Li(110) on SiC(11−20) (4H structure) | r²SCAN+rVV10 | film–substrate separation 1.42 Å